Formula; Symmetry; System; Theory; ΔE_g (G₀W₀ − HSE06) [eV]
monoclinic As₇O₂₀Te; C2, monoclinic; start: HSE06; derived from G0W0@HSE06; 0.96